Simulation summary

1. Mn2Ni3Rh3 in #47: DFT-r2SCAN enthalpy of formation -0.18 eV per atom
2. VNi12Sn3 in #123: DFT-r2SCAN enthalpy of formation -0.15 eV per atom
3. BaCaSr4In2O2 in #139: DFT (LDA) enthalpy of formation -1.50 eV per atom
4. half-Heusler ScRhTe: vdW-DF3-opt1 enthalpy of formation -1.09 eV per atom
5. YThPd2 in Amm2: DFT-r2SCAN enthalpy of formation -0.86 eV per atom
6. Mo2SnC in P-6m2: BLYP enthalpy of formation 0.28 eV per atom
7. La2Cu3Ga4Sn in #115: DFT-r2SCAN enthalpy of formation -0.52 eV per atom
8. Mg3ZrNi4 in P4/mmm: DFT-r2SCAN enthalpy of formation -0.16 eV per atom
9. Ti2Re2S7Te in #6: rev-vdW-DF2 (remark: doubtful: it includes the strain energy of another functional's geometry) enthalpy of formation -0.94 eV per atom
10. Hf4MnIn in C2/c: DFT-r2SCAN enthalpy of formation -0.06 eV per atom
11. PtAl4Si in P4/mmm: BEEF-vdW enthalpy of formation -0.41 eV per atom
12. Mg4BiSbP2O12 in #38: WC (remark: doubtful: it includes the strain energy of another functional's geometry) enthalpy of formation -2.31 eV per atom
13. Sc32CuSb31 in #229: DFT-r2SCAN enthalpy of formation -0.66 eV per atom
14. Rb2In2As2O7 in #164: DFT-r2SCAN enthalpy of formation -1.63 eV per atom
15. AgCu2Sn in #99: DFT-PBEsol enthalpy of formation 0.09 eV per atom
16. Mn2CrB6 in #191: DFT-PBEsol enthalpy of formation -0.34 eV per atom
17. Zr8Co3Pd in #21: DFT-r2SCAN enthalpy of formation -0.23 eV per atom
18. BaAg12 in #139: DFT-r2SCAN enthalpy of formation -0.06 eV per atom
19. Bi2S6O21 in #2: r²SCAN+rVV10 enthalpy of formation -1.41 eV per atom
20. InGa2Al3P6 in #115: PET-OMAD-S (machine-learned potential) enthalpy of formation -0.44 eV per atom
21. RbBC7 in #40: r²SCAN+rVV10 enthalpy of formation -0.12 eV per atom
22. Sc4Au3In in #166: DFT-r2SCAN enthalpy of formation -0.79 eV per atom
23. MgCdTi2O6 in #146: DFT-r2SCAN enthalpy of formation -2.88 eV per atom
24. Fr3K(TeO3)2 in P-3m1: r²SCAN+rVV10 enthalpy of formation -1.64 eV per atom
25. SrCa2Al4 in #71: DFT-r2SCAN enthalpy of formation -0.25 eV per atom
26. SrIr4In2Ge4 in #121: DFT-r2SCAN enthalpy of formation -0.55 eV per atom
27. BaLa5Ga3 in #14: DFT-r2SCAN enthalpy of formation -0.46 eV per atom
28. V2IrPd in #59: DFT-r2SCAN enthalpy of formation -0.40 eV per atom
29. ReSn3S6Se2 in Pm: r²SCAN+rVV10 (remark: doubtful: it includes the strain energy of another functional's geometry) enthalpy of formation -0.45 eV per atom
30. CaPtSi in P21/c: DFT-r2SCAN enthalpy of formation -1.05 eV per atom
31. ScPt2Cu in I4/mmm: DFT-r2SCAN enthalpy of formation -0.92 eV per atom
32. Sc4PtC2 in Cmcm: DFT-r2SCAN enthalpy of formation -0.76 eV per atom